Calculated properties

Q: What does r2SCAN give for CoIrAl2 (space group Fm-3m)?
A: The formation energy relative to the convex hull is 0.0 meV atom⁻¹, the cohesive energy of the solid is 5.58 eV/atom, the total DOS at the Fermi energy is 0.23 per eV per atom, the bare Sommerfeld coefficient is 2.12 mJ/(mol K²), the ρ_calc is 10.04 g/cc and the E_form (SOC) is -0.805 eV/atom.

Task: estimate the r2SCAN result for Y2ZrGe2 (space group P4/mbm).
Answer: formation energy relative to the convex hull 99 meV atom⁻¹, cohesive energy of the solid 5.19 eV/atom, total DOS at the Fermi energy 0.62 per eV per atom, bare Sommerfeld coefficient 7.30 mJ/(mol K²) and ρ_calc 5.99 g/cc

Q: What does r2SCAN give for TiPd3Pt6 (space group P21/m)?
A: The formation energy relative to the convex hull is 25 meV atom⁻¹, the cohesive energy of the solid is 5.50 eV/atom, the total DOS at the Fermi energy is 1.03 per eV per atom, the bare Sommerfeld coefficient is 24.3 mJ/(mol K²), the ρ_calc is 16.86 g/cc and the E_form (SOC) is -0.383 eV/atom.

Task: estimate the r2SCAN result for MgRh₅In₄ intermetallic (space group No. 123).
Answer: formation energy relative to the convex hull 30 meV atom⁻¹, cohesive energy of the solid 4.40 eV/atom, total DOS at the Fermi energy 0.24 per eV per atom, bare Sommerfeld coefficient 5.6 mJ/(mol K²) and ρ_calc 10.28 g/cc

Q: What does r2SCAN give for Sc2Pd3Ga5 (space group Cmc21)?
A: The formation energy relative to the convex hull is 45 meV atom⁻¹, the cohesive energy of the solid is 4.18 eV/atom, the total DOS at the Fermi energy is 0.36 per eV per atom, the bare Sommerfeld coefficient is 8.6 mJ/(mol K²) and the ρ_calc is 7.51 g/cc.

Task: estimate the r2SCAN result for BaAg₂Al₃ intermetallic (space group No. 191).
Answer: formation energy relative to the convex hull 31 meV atom⁻¹, cohesive energy of the solid 3.35 eV/atom, total DOS at the Fermi energy 0.32 per eV per atom, bare Sommerfeld coefficient 4.56 mJ/(mol K²) and ρ_calc 5.59 g/cc

Task: estimate the r2SCAN result for Hf₂RuAu₆ intermetallic (space group No. 12).
Answer: formation energy relative to the convex hull 53 meV atom⁻¹, cohesive energy of the solid 4.80 eV/atom, total DOS at the Fermi energy 0.36 per eV per atom, bare Sommerfeld coefficient 7.56 mJ/(mol K²), ρ_calc 17.28 g/cc and E_form (SOC) -0.427 eV/atom

Task: estimate the r2SCAN result for Li₂AuGa intermetallic (space group No. 216).
Answer: formation energy relative to the convex hull 0.0 meV atom⁻¹, cohesive energy of the solid 2.88 eV/atom, total DOS at the Fermi energy 0.28 per eV per atom, bare Sommerfeld coefficient 2.68 mJ/(mol K²), ρ_calc 7.93 g/cc and E_form (SOC) -0.541 eV/atom

Task: estimate the r²SCAN+rVV10 result for Pd2ZrTe3 (space group P21/m).
Answer: formation energy relative to the convex hull 50 meV atom⁻¹, cohesive energy of the solid 4.40 eV/atom, total DOS at the Fermi energy 0.65 per eV per atom, bare Sommerfeld coefficient 9.18 mJ/(mol K²), ρ_calc 7.40 g/cc and E_form (SOC) -0.666 eV/atom

Task: estimate the r2SCAN result for Mo₂PSi (space group No. 44).
Answer: formation energy relative to the convex hull 100 meV atom⁻¹, cohesive energy of the solid 5.30 eV/atom, total DOS at the Fermi energy 0.51 per eV per atom, bare Sommerfeld coefficient 4.76 mJ/(mol K²) and ρ_calc 7.09 g/cc

Task: estimate the r2SCAN result for ScAg4Zn5 (space group P4/mmm).
Answer: formation energy relative to the convex hull 64 meV atom⁻¹, cohesive energy of the solid 2.39 eV/atom, total DOS at the Fermi energy 0.36 per eV per atom, bare Sommerfeld coefficient 8.5 mJ/(mol K²) and ρ_calc 8.30 g/cc

Task: estimate the r2SCAN result for Ta₄CoAl intermetallic (space group No. 124).
Answer: formation energy relative to the convex hull 53 meV atom⁻¹, cohesive energy of the solid 6.89 eV/atom, total DOS at the Fermi energy 0.89 per eV per atom, bare Sommerfeld coefficient 12.54 mJ/(mol K²), ρ_calc 13.71 g/cc and E_form (SOC) -0.207 eV/atom